DFT results

Within HSE06, AgCd2InS4 [Cm, No. 8] is found to have a magnetic moment of 0.00 μB/formula unit.

ThSnOSe2 [P4/nmm, No. 129] was studied in r2SCAN+rVV10, where its magnetic moment equals 0.00 μB/formula unit.

TiVH4 [R-3m, No. 166] was studied in r²SCAN, where its total spin moment per formula unit equals 0.00 μB.

Within HISS, PtNi [R-3m, No. 166] is found to have a magnetic moment of 1.38 μB/formula unit.

MgZnTe2 [Pmn21] was studied in r2SCAN+rVV10, where its net magnetisation per formula unit equals 0.00 μB.

Within r2SCAN+rVV10, aluminum antimonide [P42/mnm, No. 136] is found to have a total spin moment of 0.00 μB per formula unit.

Within r²SCAN, La5Ti4N10 [I4/mmm] is found to have a net magnetisation of 0.00 μB per formula unit.

MnRuIrGa [R3m] was studied in HSE06, where its total magnetic moment per formula unit equals 0.00 μB.